crystal & symmetry & functional & result \\
\hline
InGaP2 & P3m1 & PBE & conventional cell volume 94.44 Å³; number of atoms in the cell 4 \\
ditellurium iodide (Te$_2$I) & C2/m, #12 & r2SCAN+D3(BJ) & unit cell volume 464.6 Å³; number of formula units Z 4 \\
Fe3C-type Pd$_3$Si & - & r2SCAN & unit cell volume 233.6 Å³; number of formula units Z 4 \\
Ti$_2$Mo$_2$CN & I-4m2, #119 & r2SCAN & cell volume 151.7 Å³; number of atoms in the cell 12 \\
Pt$_3$AuZn$_2$ & P4/mmm, #123 & SOGGA & unit cell volume 86.80 Å³; number of atoms in the cell 6 \\
Zr$_3$NbSi$_4$ & Pm, #6 & r2SCAN+SOC & unit cell volume (Z = 1) 136.2 Å³; volume per atom 17.03 Å³ \\
Sr4PtPd & C2/m & PET-OMat-S (machine-learned potential) & conventional cell volume (12 atoms) 480.1 Å³ \\
GeSnC & P-3m1, #164 & r2SCAN+rVV10 & cell volume 109.5 Å³; number of atoms in the cell 6 \\